## low-temperature NaO6Si2Ti pyroxene
r2SCAN+U results
max. atomic-sphere spin moment ms: 0.69 μ_B

## NaTl3Mn2Cl8 (P-3m1)
r2SCAN+U+rVV10 results
max. atomic-sphere spin moment ms: 4.27 μ_B

## LaY3 (R-3m, No. 166)
r2SCAN results
max. atomic-sphere spin moment ms: 0.29 μ_B

## B2 MnZn
r2SCAN results
max. atomic-sphere spin moment ms: 3.82 μ_B
expt.: Mn0.50Zn0.50 (alloy, β1, CsCl type, Pm-3m): ordered moment 3.4 μB (for Mn, canted, total Mn moment, neutron diffraction)

## CsAcMnSe3 (Cmcm)
r2SCAN+rVV10 results
max. atomic-sphere spin moment ms: 4.20 μ_B

## CrCuMg14 (P-6m2, No. 187)
r2SCAN results
max. atomic-sphere spin moment ms: 4.10 μ_B

## Ag2GeMnS4 (Pna21, No. 33)
r2SCAN results
max. atomic-sphere spin moment ms: 4.17 μ_B
splitting between spin-up and spin-down bands averaged over the top 1 eV of filled states: 0.016 eV
average spin splitting in the lowest 1 eV of unoccupied states: 0.012 eV
energy of the most stable non-altermagnetic spin configuration with respect to the most stable altermagnetic one: -1.0 meV per magnetic atom

## FeLa2NPd (P4/mmm, No. 123)
r2SCAN results
max. atomic-sphere spin moment ms: 2.15 μ_B

## CdCsGdS3 (Cmcm, No. 63)
r2SCAN+rVV10 results
max. atomic-sphere spin moment ms: 6.96 μ_B
energy of the most stable non-altermagnetic spin configuration with respect to the most stable altermagnetic one: -1.6 meV per magnetic atom

## NiSe3V (Ama2, No. 40)
r2SCAN+rVV10 results
max. atomic-sphere spin moment ms: 0.88 μ_B
splitting between spin-up and spin-down bands averaged over the top 1 eV of filled states: 0.024 eV
average spin splitting in the lowest 1 eV of unoccupied states: 0.027 eV
max. current spin polarization P_max: 10 %
energy of the most stable non-altermagnetic spin configuration with respect to the most stable altermagnetic one: 0.5 meV per magnetic atom

## LiMn4O8 (P212121)
r2SCAN+U results
max. atomic-sphere spin moment ms: 3.36 μ_B
splitting between spin-up and spin-down bands averaged over the top 1 eV of filled states: 0.013 eV
average spin splitting in the lowest 1 eV of unoccupied states: 0.011 eV

## BaLa2Mn6Si6 (I4/mmm, No. 139)
r2SCAN results
max. atomic-sphere spin moment ms: 3.56 μ_B
energy of the most stable non-altermagnetic spin configuration with respect to the most stable altermagnetic one: -17 meV per magnetic atom

## Mg6MnSe8 (Fm-3m, No. 225)
r2SCAN results
max. atomic-sphere spin moment ms: 3.37 μ_B

## CaCl6Tc (C2/m, No. 12)
r2SCAN+rVV10 results
max. atomic-sphere spin moment ms: 2.05 μ_B

## Ba2ClCrO3 (P4/nmm, No. 129)
r2SCAN+U results
max. atomic-sphere spin moment ms: 2.32 μ_B